Formula, Symmetry, System, Functional, Remark, Result
KLiMgS2, "I-4m2, #119", -, r²SCAN, -, in-plane (ab) hole effective mass 1.8 m_0; effective hole mass along the crystallographic c axis 0.88 m_0
La2ZnP, Cmcm, -, r2SCAN+rVV10, -, E_f -1.02 eV per atom
Ca2Bi2Se5, "P-3m1, #164", positive charge carriers (holes), HSE06 with spin–orbit coupling, -, "max. power factor/τ (Seebeck magnitude ≥ 100 μV/K, T = 900 K) 6.7 ×10¹⁰ W/(m K² s)"
MgZn3N2I2, Pbca, -, HSE06, -, calculated electronic band gap 3.07 eV
VTaO4, "I4_1md, #109", -, r2SCAN+rVV10, -, E_f -2.99 eV per atom
Ti3AlN (110) [Pm-3m]/Ag2SiO3 (001) [P2_12_12_1], -, -, r2SCAN+rVV10 with HSE06 band edges, this method failed a lab check: a barrier's change between two metals on one substrate, φBn 0.26 eV; φBp 1.76 eV
ZrAl3-type Pd3In, I4/mmm, -, r²SCAN, -, EFG Vzz (In) -0.59 ×10²¹ V/m²; asymmetry parameter of the electric field gradient at In 0.00; In NQCC (absolute value) 11.0 MHz; highest NQR transition frequency for In 1.84 MHz
Sr2ZnPtO6, "C2/m, #12", -, r²SCAN, -, magnetic ordering (Curie) temperature 161 K; magnetic ordering temperature in the mean-field approximation 223 K; Curie-Weiss temperature θCW 223 K; magnon bandwidth 100 meV